First-principles data

Ag2ZrTe3 (C2/m) by r²SCAN+rVV10 → nearest neighbours (Ag–Te) 2.75 Å, nearest neighbours (Zr–Te) 2.80 Å
CeAuAsO (P4/nmm) by r2SCAN → nearest neighbours (Ce–O) 2.36 Å, nearest neighbours (Au–As) 2.68 Å
SrCaN2 (C2/m) by r2SCAN → nearest neighbours (N–N) 1.24 Å, nearest neighbours (Ca–N) 2.41 Å, nearest neighbours (Sr–N) 2.61 Å
Mg$_3$Rh$_3$Zn (Cmmm, orthorhombic) by r2SCAN → nearest neighbours (Rh–Zn) 2.56 Å, nearest neighbours (Mg–Rh) 2.63 Å
Lu$_2$Ta$_2$O$_7$Cl$_2$ (C2/m, monoclinic) by r2SCAN → nearest neighbours (Ta–O) 1.90 Å, nearest neighbours (Lu–O) 2.21 Å, nearest neighbours (Lu–Cl) 2.77 Å
cubic InAgFr2Cl6 (No. 225) by r²SCAN+rVV10 → nearest neighbours (In–Cl) 2.53 Å, nearest neighbours (Ag–Cl) 2.71 Å, nearest neighbours (Fr–Cl) 3.71 Å
CrTi$_2$S$_4$ (C2/m, monoclinic) by r2SCAN → nearest neighbours (Ti–S) 2.42 Å, nearest neighbours (Cr–S) 2.43 Å
CaAg$_2$Au$_9$ (R$\bar{3}$m, rhombohedral) by r2SCAN → nearest neighbours (Au–Au) 2.72 Å, nearest neighbours (Ag–Au) 3.03 Å, nearest neighbours (Ca–Au) 3.18 Å